## Mo6NbTa5 [Immm]
r²SCAN results
E_above_hull: 0.0 meV atom⁻¹
cohesion energy: 6.85 eV atom⁻¹
electronic DOS g(E_F): 0.58 per eV per atom
γ_bare: 16.6 mJ/(mol K²)
calculated density: 13.09 g/cm3
energy of formation including the spin-orbit interaction: -0.194 eV atom⁻¹